Task: estimate the r2SCAN result for stannite Cu2CdSnSe4 [I-42m] (-3.6% biaxial strain in the (100) plane, other dimensions held).
Answer: lowest ω_opt(Γ) (< 0 if imaginary) 30.41 cm^-1

Task: estimate the r2SCAN result for Al4 C1 N3 Ti8 [P-3m1, trigonal].
Answer: V/N 13.3 Å³ per atom